Simulation summary

1. tetragonal MnCo4Ga5(001) slab in #123, outermost layer half a layer of Mn, subsurface Ga: r2SCAN magnetization integrated within the sphere around each topmost Mn atom 4.05 μB, magnetization integrated within the sphere around each topmost Co atom 0.77 μB
2. spherocobaltite (cobalt carbonate), (01-18) facet, outermost layer O, subsurface CoCO: r2SCAN+U magnetization integrated within the sphere around each topmost Co atom 2.53 μB
3. orthorhombic CeMnSi2(150) slab in #63, outermost layer Mn, subsurface 2 Si: r2SCAN magnetization integrated within the sphere around each topmost Mn atom 3.83 μB, magnetization integrated within the sphere around each topmost Ce atom 0.96 μB
4. monoclinic SrMgCo2F8(10-1) slab in #10, outermost layer F, subsurface F and 2 F: r2SCAN+U magnetization integrated within the sphere around each topmost Co atom 2.62 μB
5. cubic cesium hexafluorocobaltate(IV) in #225, (331) facet, outermost layer 2 F, subsurface Cs: r2SCAN+U magnetization integrated within the sphere around each topmost Co atom 0.91 μB
6. Bi5Fe2O12 in C2/m, (100) surface, ending in Bi over Bi and 2 O: r2SCAN magnetization integrated within the sphere around each topmost Fe atom 3.35 μB
7. monoclinic iron(III) niobate(001) slab in #12, outermost layer O, subsurface O and FeO: r2SCAN+U magnetization integrated within the sphere around each topmost Fe atom 3.88 μB
8. orthorhombic Fe2AlB2(111) slab in #65, outermost layer B, subsurface Fe: r2SCAN magnetization integrated within the sphere around each topmost Fe atom 1.35 μB
9. Cu3Au-type Ni3Pt(110) slab, outermost layer half a layer of Ni, subsurface NiPt: r2SCAN magnetization integrated within the sphere around each topmost Ni atom 0.94 μB, magnetization integrated within the sphere around each topmost Pt atom 0.35 μB
10. GdZnGa in P63/mmc, (10-10) surface, ending in ZnGa over 2 Gd: r2SCAN magnetization integrated within the sphere around each topmost Gd atom 7.28 μB
11. tetragonal EuCo2As2(001) slab in #139, outermost layer half a layer of Eu, subsurface As: r2SCAN magnetization integrated within the sphere around each topmost Eu atom 6.85 μB, magnetization integrated within the sphere around each topmost Co atom 0.92 μB
12. C8H9CoNO6 in P-1, (010) surface, ending in N over H: r2SCAN+rVV10 magnetization integrated within the sphere around each topmost Co atom 2.51 μB
13. monoclinic ZrVO4(110) slab in #12, outermost layer O, subsurface O and V: r2SCAN+U magnetization integrated within the sphere around each topmost V atom 0.73 μB
14. trigonal AgIrSbO6(10-10) slab in #163, outermost layer half a layer of Ag2O4, subsurface IrSb: r2SCAN magnetization integrated within the sphere around each topmost Ir atom 0.24 μB
15. orthorhombic Sc2CrIrO8(010) slab in #65, outermost layer 2 O, subsurface Sc2CrIrO4: r2SCAN magnetization integrated within the sphere around each topmost Cr atom 1.58 μB, magnetization integrated within the sphere around each topmost Ir atom 0.90 μB
16. tetragonal YCo4B4(100) slab in #137, outermost layer B, subsurface half a layer of Co and YCo2B2: r2SCAN magnetization integrated within the sphere around each topmost Co atom 1.22 μB
17. tetragonal CsV2OS2(102) slab in #123, outermost layer half a layer of V, subsurface S: r2SCAN magnetization integrated within the sphere around each topmost V atom 1.37 μB
18. orthorhombic BaNd2CoO5(100) slab in #71, outermost layer BaNd2CoO5, subsurface BaNd2CoO5: r2SCAN+U (remark: 4f moments left out) magnetization integrated within the sphere around each topmost Co atom 2.48 μB
19. hexagonal BaFe2Al9(0001) slab in #191, outermost layer half a layer of Al, subsurface BaFe2Al3: r2SCAN magnetization integrated within the sphere around each topmost Fe atom 1.18 μB
20. rhombohedral BaNi3V2O8(OH)2(01-12) slab in #166, outermost layer H, subsurface half a layer of Ni and O: r2SCAN+U magnetization integrated within the sphere around each topmost Ni atom 1.57 μB
21. LaCr4Al8 in I4/mmm, (110) surface, ending in half a plane of LaCr2 over 2 Al: r2SCAN magnetization integrated within the sphere around each topmost Cr atom 3.52 μB
22. orthorhombic Mn5Ge2(110) slab in #72, outermost layer Mn, subsurface Ge: r2SCAN magnetization integrated within the sphere around each topmost Mn atom 3.99 μB
23. EuCuTeF in P4/nmm, (101) surface, ending in Te over CuF: r2SCAN magnetization integrated within the sphere around each topmost Eu atom 6.78 μB
24. orthorhombic Cr3B4(001) slab in #71, outermost layer Cr, subsurface B: r2SCAN magnetization integrated within the sphere around each topmost Cr atom 2.59 μB
25. CsCl-type YbPd(110) slab, outermost layer YbPd, subsurface YbPd: r2SCAN magnetization integrated within the sphere around each topmost Yb atom 0.22 μB
26. Dy3CoAlS7 in P63, (10-10) surface, ending in S over S and Dy: r2SCAN (remark: 4f moments left out) magnetization integrated within the sphere around each topmost Co atom 2.41 μB
27. triclinic C22H18CuLu2N2O18(01-1) slab in #2, outermost layer H (out of CH), subsurface 3 H (out of CH4), C, CH (out of CH4), C (out of CH) and H: r2SCAN+rVV10 magnetization integrated within the sphere around each topmost Cu atom 0.67 μB
28. tetragonal Gd2Cu2Cd(100) slab in #127, outermost layer half a layer of Cd, subsurface Cu: r2SCAN magnetization integrated within the sphere around each topmost Gd atom 7.23 μB
29. hexagonal UPtAl(10-10) slab in #189, outermost layer U, subsurface Pt: r2SCAN magnetization integrated within the sphere around each topmost U atom 2.63 μB
30. antiperovskite Fe3SnC(110) slab, outermost layer half a layer of Fe, subsurface FeSnC: r2SCAN magnetization integrated within the sphere around each topmost Fe atom 2.50 μB
31. monoclinic NiPt(100) slab in #12, outermost layer Ni, subsurface Pt: r2SCAN magnetization integrated within the sphere around each topmost Ni atom 1.06 μB, magnetization integrated within the sphere around each topmost Pt atom 0.39 μB
32. orthorhombic ordered MnGa0.25Al0.75(112) slab in #47, outermost layer Mn4GaAl3, subsurface Mn4GaAl3: r2SCAN magnetization integrated within the sphere around each topmost Mn atom 3.77 μB